According to r²SCAN, the Mg-Au-Sn compound Mg₈Au₂Sn (Cm, No. 8) has a states at the Fermi level of 0.30 per eV per atom.
At the r²SCAN level, LaNiGe3 (I4mm) shows a permittivity at 633 nm (ε1) of -1.6 and a permittivity at 633 nm (ε2) of 27.
At the r²SCAN level, the Ca-Zn-In-Al compound Ca₂Zn₃InAl₄ (P-4m2, No. 115) (remark: metallic, and in good metals electrons carry most of the heat) shows a bulk over shear modulus of 1.52, a longitudinal sound speed of 5.38 km/s, a transverse sound speed of 3.19 km/s, a mean sound speed of 3.53 km/s, a Debye temperature of 386 K and a minimum lattice thermal conductivity of 0.88 W/(m K).
At the r2SCAN+rVV10 level, Hg₃(SeO₄)(TeO₃)₂ (P2₁, No. 4) shows an electrons per atom (filled shells, Hg 5d) of 9.9, a band centre from the valence band top (filled shells, Hg 5d) of -4.73 eV, an electrons per atom (filled shells, Te 5s) of 1.4, a band centre from the valence band top (filled shells, Te 5s) of -7.85 eV, an electrons per atom (filled shells, Te 5p) of 1.9 and a band centre from the valence band top (filled shells, Te 5p) of -4.09 eV.
According to LDA, the Pd-Hf-Ga compound Pd₂HfGa (Fm-3m, No. 225) has a volume of 16 Å³ per atom.
At the mBEEF level, Ge₆H₁₈F₂N₂Pd (C2/m, No. 12) (remark: doubtful: it includes the strain energy of another functional's geometry) shows a formation energy of -0.2 eV per atom.
According to r2SCAN+rVV10, C₁₂H₄F₆ (C2/c, No. 15) has an electron density of states mass of 11 m_e, an effective density of conduction states at 300 K of 9.7e+20 per cm³, a distance to the next conduction band of 0.00 eV, a hole mass of 3.1 m_e, a hole density of states mass of 8.9 m_e and an effective density of valence states at 300 K of 6.7e+20 per cm³.
According to r²SCAN, Ag migration by the interstitial mechanism in InP (F-43m) (zinc-blende, charge +1) has a migration barrier (in all three dimensions) of 0.44 eV.